First-principles data

ordered Hf₀.₇₅Zr₀.₂₅Se₁.₇₅Te₀.₂₅ (No. 156), neutral V_Hf (site 2 of 3), simulation box of 36 atoms by vdW-DF-cx => density of states within about 0.4 eV of the Fermi energy 0.339 states/eV per atom
SrAg₃ (No. 62) by SOGGA => density of states within about 0.4 eV of the Fermi energy 0.396 states/eV per atom, structural energy difference relative to the R-3m form -37.50 meV/atom
MnRu (No. 51) by LDA (VWN) => density of states within about 0.4 eV of the Fermi energy 1.088 states/eV per atom
Hf5CdSi4 (Imma), far pair by SCAN+rVV10 => density of states within about 0.4 eV of the Fermi energy 0.496 states/eV per atom
ZrNbCu₂Si₄ (No. 99), neutral Si_Cu, simulation box of 32 atoms by DFT (PBEsol) => density of states within about 0.4 eV of the Fermi energy 0.257 states/eV per atom
L12 TiCo₃ by DFT (PBEsol) => density of states within about 0.4 eV of the Fermi energy 1.253 states/eV per atom, spin polarization near the Fermi level -42.43 %, maximum local spin moment 0.947 μ_B
HfAuZn₄ (No. 191), neutral V_Au, simulation box of 36 atoms by DFT (PBEsol) => density of states within about 0.4 eV of the Fermi energy 0.371 states/eV per atom
TaSe₂ (tantalum diselenide) (No. 8) by r2SCAN+SOC => density of states within about 0.4 eV of the Fermi energy 0.599 states/eV per atom
W₃CrB₄ (No. 1), Ga_B (site 4 of 4), substitution level 1/16 by HSEsol+SOC => density of states within about 0.4 eV of the Fermi energy 0.297 states/eV per atom
WMoCuAl₉ (No. 149), Ga_Al (site 4 of 4), substitution level 1/27 by HSE06 hybrid DFT => density of states within about 0.4 eV of the Fermi energy 0.401 states/eV per atom
ScCuGe (No. 157) by HSE12s => density of states within about 0.4 eV of the Fermi energy 0.122 states/eV per atom
TiNbGe (No. 129), Sc_Ti, substitution level 1/8 by r2SCAN+rVV10 => density of states within about 0.4 eV of the Fermi energy 0.660 states/eV per atom
LaYGa2Al2 (P-3m1) by HSEsol => density of states within about 0.4 eV of the Fermi energy 0.425 states/eV per atom
Fe₃Pt₂Ni₃ (No. 47), neutral Fe_Ni (next to 4 Fe, 4 Ni and 4 Pt), simulation box of 32 atoms by r2SCAN meta-GGA => density of states within about 0.4 eV of the Fermi energy 0.571 states/eV per atom, spin polarization near the Fermi level -53.50 %, total spin moment per cell 51.51 μ_B, maximum local spin moment 3.275 μ_B
RuMoSi₄C₆ (No. 156) by TPSS => density of states within about 0.4 eV of the Fermi energy 0.274 states/eV per atom
Ti8MoWCo6 (I4/mmm), on the lattice of Ti8MoWRh6 by r2SCAN meta-GGA => density of states within about 0.4 eV of the Fermi energy 0.728 states/eV per atom, spin polarization near the Fermi level 29.86 %, maximum local spin moment 1.558 μ_B
Nb₆C₃N (No. 146), neutral V_C (site 2 of 3), simulation box of 40 atoms by MS-PBEl => density of states within about 0.4 eV of the Fermi energy 0.416 states/eV per atom
MoFeIr₂ (No. 123) by r2SCAN meta-GGA => density of states within about 0.4 eV of the Fermi energy 0.734 states/eV per atom
NbW₃S₅Te₃ (No. 156), biaxial ε_∥ = -1.5%, (0001) plane by rev-vdW-DF2 => density of states within about 0.4 eV of the Fermi energy 0.336 states/eV per atom, total energy per atom referenced to zero strain 6.101 meV/atom, average of the two in-plane principal stresses (tension taken as positive) -2.828 GPa
Ca₂Zn₇Ga (No. 115), Au_Zn (site 2 of 5), 7.14% Au doping by DFT (PBEsol) => density of states within about 0.4 eV of the Fermi energy 0.411 states/eV per atom
Mg₂Hg₂Zn₃CuS₈ (No. 6), cell parameters taken from Mg₂Hg₂Zn₃CdS₈ by PBEsol+D3(BJ) => density of states within about 0.4 eV of the Fermi energy 0.317 states/eV per atom
Rh₃BSn (No. 140), Sb_Sn, substitution level 1/6 by DFT (PBEsol) => density of states within about 0.4 eV of the Fermi energy 0.462 states/eV per atom
Ga₃NPAs (No. 8), Sb_As (site 1 of 2), substitution level 1/6 by HSE06 hybrid DFT => density of states within about 0.4 eV of the Fermi energy 0.017 states/eV per atom
PtNi2Sn4 (R-3m), neutral Sn interstitial, 28-atom cell by r2SCAN+SOC => density of states within about 0.4 eV of the Fermi energy 0.343 states/eV per atom